First-principles data

We ran r²SCAN+rVV10 on SiPI in #29 and found that its conventional cell volume is 341.6 Å³, its number of formula units Z is 4 and its volume per atom is 28.47 Å³.
We ran r²SCAN+rVV10 on Pr₃Ge₂Br in #164 and found that its conventional cell volume is 176.3 Å³, its number of formula units Z is 1 and its volume per atom is 29.38 Å³.
When PbGe₃ in #156 is calculated with DFT (PBEsol), the conventional cell volume is 323.5 Å³ and the number of atoms in the cell is 12.
We ran DFT (r2SCAN) on La₅Si₃C in #193 and found that its conventional cell volume (18 atoms) is 486.9 Å³ and its volume per atom is 27.05 Å³.
We ran DFT (r2SCAN) on Ti₂CGe MAX phase in #194 and found that its conventional cell volume (Z = 2) is 106.3 Å³ and its volume per atom is 13.29 Å³.
We ran DFT (PBE) on Pd₃AgAuIn in #156 and found that its conventional cell volume is 101.6 Å³, its number of atoms in the cell is 6 and its volume per atom is 16.94 Å³.
When TiSbTe in #71 is calculated with DFT (PBEsol), the conventional cell volume (12 atoms) is 268.5 Å³.
We ran SevenNet-l3i5 (machine-learned potential) on YPt in #63 and found that its conventional cell volume is 179.9 Å³, its number of formula units Z is 4 and its volume per atom is 22.48 Å³.
When AcF3 in P63/mmc is calculated with r²SCAN+rVV10, the conventional cell volume is 119.8 Å³, the number of atoms in the cell is 8 and the volume per atom is 14.97 Å³.
When GeZr₂TiO₈ in #82 is calculated with SevenNet-0 (machine-learned potential), the conventional cell volume is 262.9 Å³ and the number of atoms in the cell is 24.
When Sr2ZrSnO6 in I4/m is calculated with SCAN, the conventional cell volume (20 atoms) is 271.7 Å³.
We ran r²SCAN+D3(BJ)-ATM on ZnAl2SnO6 in R3 and found that its conventional cell volume (hexagonal axes) is 290.2 Å³, its number of atoms in the cell is 30 and its volume per atom is 9.674 Å³.
We ran DFT-LDA on 4H-carborundum in #186 and found that its conventional cell volume (Z = 4) is 81.46 Å³.
We ran hybrid DFT (HSE06) on Y₃GaS₂ in #12 and found that its conventional cell volume (Z = 4) is 543.8 Å³.
We ran DFT (r2SCAN) on RbLaS₂ in #160 and found that its conventional cell volume (hexagonal axes) is 372.6 Å³ and its number of atoms in the cell is 12.
When CsCuAs in #12 is calculated with HSE12s, the conventional cell volume is 385.3 Å³ and the number of atoms in the cell is 12.
We ran DFT (r2SCAN) on IrPb in #221 and found that its conventional cell volume (Z = 1) is 38.34 Å³ and its volume per atom is 19.17 Å³.
We ran DFT (r2SCAN) on Bi₄TiS₈ in #216 and found that its conventional cell volume is 1461 Å³ and its number of formula units Z is 4.
When V in Im-3m is calculated with MS2, the conventional cell volume (2 atoms) is 26.65 Å³ and the volume per atom is 13.32 Å³.
When digallium trisulfide (Ga₂S₃) in #44 is calculated with DFT (PBEsol), the conventional cell volume is 213.6 Å³ and the number of atoms in the cell is 10.
When Cd₈S₄TeSe₃ in #156 is calculated with Stillinger-Weber (force field), the conventional cell volume is 431.1 Å³ and the number of atoms in the cell is 16.
We ran DFT-LDA on BaMgO₂ in #129 and found that its conventional cell volume (Z = 2) is 116.4 Å³.
When CuFe₂Cl₈ in #12 is calculated with r²SCAN+U+rVV10, the conventional cell volume is 542.7 Å³ and the number of formula units Z is 2.
We ran DFT (PBEsol) on Ti4CuAgAl6 in C2/m and found that its conventional cell volume (24 atoms) is 367.9 Å³.